Compound	Symmetry	Theory	Remark	Result
orthorhombic Cs2KAuO	No. 63	r²SCAN+rVV10	-	volume of the unit cell (20 atoms) 665.2 Å³; volume per atom 33.26 Å³
cubic In4As3Bi	No. 215	LAK	-	volume of the unit cell 261.9 Å³; number of atoms in the cell 8
monoclinic HfZr2GeO8	No. 10	SevenNet-l3i5 (machine-learned potential)	-	volume of the unit cell (Z = 1) 147.5 Å³; volume per atom 12.29 Å³
Lu8Bi7O28(AsO4)	C2	r²SCANh	-	volume of the unit cell (Z = 2) 1188 Å³; volume per atom 12.37 Å³
monoclinic GaB5N3Sb3	No. 5	PBE+D3(BJ)	-	volume of the unit cell 437.7 Å³; number of formula units Z 2
MgCu2SiS2TeSe	P1	PET-OMAD-S (machine-learned potential)	-	volume of the unit cell 168.1 Å³; number of formula units Z 1
tetragonal ordered Mg0.5Cd0.5Te	No. 115	DFT-PBEsol	-	volume of the unit cell (4 atoms) 135.2 Å³
trigonal InAl3Sb3As	No. 156	PET-MAD-S 1.6 (machine-learned potential)	-	volume of the unit cell 232.4 Å³; number of formula units Z 1
tetragonal Na2Li2Cr3F12	No. 86	r²SCAN+U	-	volume of the unit cell 427.5 Å³; number of formula units Z 2
Al2B3P4Sb	R3m	r²SCAN+SOC	-	volume of the unit cell (hexagonal axes) 493.6 Å³; number of atoms in the cell 30
orthorhombic stannic sulfide (SnS2)	No. 72	r²SCAN+rVV10	-	volume of the unit cell 346.7 Å³; number of formula units Z 4
Zn2FeCr3O8	R-3m	r²SCAN+U	-	volume of the unit cell (hexagonal axes, Z = 3) 438.1 Å³; volume per atom 10.43 Å³
elpasolite K2LiScF6	-	DFT (r2SCAN)	-	volume of the unit cell 534.4 Å³; number of formula units Z 4; volume per atom 13.36 Å³
Ag3ZnIn2	P4/mmm	rMS-RPBEl	-	volume of the unit cell 112.9 Å³; number of atoms in the cell 6; volume per atom 18.81 Å³
YHf3N4	Cmmm	DFT (r2SCAN)	-	volume of the unit cell 195.2 Å³; number of atoms in the cell 16
CsLiMnTe2	I-4m2	r²SCAN+rVV10	not the ground state	volume of the unit cell 320.8 Å³; number of formula units Z 2
trigonal TaZrCN	No. 156	DFT-PBEsol	-	volume of the unit cell 46.82 Å³; number of atoms in the cell 4
NaBaAsF6	P312	DFT (r2SCAN)	-	volume of the unit cell (Z = 1) 155.6 Å³
tetragonal VCu	No. 123	DFT (r2SCAN)	-	volume of the unit cell (2 atoms) 24.56 Å³; volume per atom 12.28 Å³
rhombohedral Mg4Au3Sn	No. 166	DFT (r2SCAN)	-	volume of the unit cell (hexagonal axes, Z = 3) 450.2 Å³
monoclinic Ag2CdSnSeS3	No. 7	r²SCAN+rVV10	-	volume of the unit cell (Z = 2) 399.7 Å³
BeCN2	Pbcm	DFT (r2SCAN)	-	volume of the unit cell 153.1 Å³; number of atoms in the cell 16
tetragonal ordered In0.5Ga0.5S	No. 140	DFT (r2SCAN)	-	volume of the unit cell 375.7 Å³; number of atoms in the cell 16
tetragonal niobium(IV) oxide (NbO2)	No. 141	DFT-PBEsol	-	volume of the unit cell 139.5 Å³; number of formula units Z 4; volume per atom 11.62 Å³